* Fr2O (R-3m): r²SCAN+rVV10 theoretical bandgap energy 1.1 eV
* AsCeGd (I4/mmm), Gd-155 Moessbauer spectrometry: r2SCAN meta-GGA Gd isomer shift relative to the SmPd$_3$ source 0.53 mm/s, Gd quadrupole coupling constant -1.45 mm/s, zz component of the Gd electric-field-gradient tensor in its principal axis system -3.29 ×10²¹ V/m², EFG asymmetry parameter η at the Gd site 0.06
* BiHf$_2$ (P6$_3$/mmc): DFT (PBEsol) magnetization M 0.0 μ_B/atom
* Fe$_2$HNaO$_8$P$_2$ (P$\bar{1}$): r²SCAN+U shifted to the HSE06 gap refractive index extrapolated to infinite wavelength 1.59, electronic contribution to the dielectric constant 2.53, refractive index at 589 nm 1.61, birefringence in the long-wavelength limit 0.032, 589 nm birefringence 0.033, reciprocal dispersive power 52
* L12 Co$_3$Ta (Pm$\bar{3}$m), +0.8% biaxial strain in the (111) plane: HSE06 hybrid DFT wavenumber of the lowest-lying optical phonon at the Brillouin zone centre (negative if imaginary) 173.0 1/cm
* AgBiCa (P6$_3$mc), electrons as charge carriers: HSE06 + spin-orbit coupling thermopower at 300 K for a doping level of 1e+18 cm⁻³ -48 μV K⁻¹, thermopower at 300 K for a doping level of 1e+19 cm⁻³ -51 μV K⁻¹, thermopower at 300 K for a doping level of 1e+20 cm⁻³ -61 μV K⁻¹, thermopower at 300 K for a doping level of 1e+21 cm⁻³ -49 μV K⁻¹
* amorphous Sb$_{46}$Se$_{33}$As$_{21}$: r²SCAN+rVV10 (remark: a learned potential made the glass; this method failed its lab check; its conductivities tend to be low) harmonic (Allen-Feldman) thermal conductivity at 600 K 0.170 W/mK
* AuNb (P4/mmm): HSE06 hybrid DFT (remark: without LO-TO splitting) highest Γ-point phonon frequency 178 1/cm
* BiNi$_2$O$_6$Sc (R3): r²SCAN+U maximum phonon frequency 642 1/cm, highest longitudinal-optic mode frequency at the Brillouin zone centre 634 1/cm, average phonon frequency 343 1/cm, first-moment Debye temperature 657 K, largest gap in the phonon spectrum 24 1/cm, ZPE 63.7 meV atom⁻¹
* Al$_4$Ba$_2$Ga$_3$Pd (P$\bar{4}$m2): r2SCAN meta-GGA abs. cross section per particle volume (small sphere in water, 400–700 nm) 13 μm²/μm³, abs. cross section per particle volume (small sphere in water, 700–1350 nm) 6.0 μm²/μm³
* As$_2$BaNiRh (I$\bar{4}$m2): r2SCAN meta-GGA E$_f$ -0.8 eV atom⁻¹
* Fe$_4$RuW (F$\bar{4}$3m): r2SCAN meta-GGA bare conduction-electron plasma energy E$_p$ 3.07 eV, lowest plasmon frequency 9.93 eV, localized surface plasmon resonance quality factor −ε$_1$/ε$_2$ at 633 nm 0.07, solar absorptance α$_s$ (opaque) 37 %, VLT (10 nm film) 13 %, average imaginary part of the interband relative permittivity (800–2500 nm) 51